* ZrS2 (Fd-3m): r2SCAN net moment 0.00 μB/formula unit
* CuTe (P4/nmm): r2SCAN+rVV10 total spin moment per formula unit 0.00 μB
* MoGdC2 (P63/mmc): LDA total spin moment 0.00 μB per formula unit
* BeSr2Sb2 (Pnma): r2SCAN+rVV10 total magnetization per formula unit 0.00 μ_B